Simulation summary

[r2SCAN+U, at the ground state's structure] O8Sr6Zr (Fm-3m): estimated EC − E_5d(Ce³⁺) = 0.67 eV